Within DFT-r2SCAN, Li2Cu2TiS4 in I-42m is found to have a unit cell volume of 340.9 Å³ and a number of formula units Z of 2.
Ca1 Hg5 in F4̄3m was studied in DFT-PBE, where its unit cell volume (24 atoms) equals 645.7 Å³.
Within r2SCAN+rVV10, Pd1 S2 in P1̄ is found to have a unit cell volume (Z = 4) of 235.4 Å³ and a volume per atom of 19.62 Å³.
anti-ReO3-type Na₃N was studied in rev-vdW-DF2, where its unit cell volume equals 107.0 Å³, its number of formula units Z equals 1 and its volume per atom equals 26.75 Å³.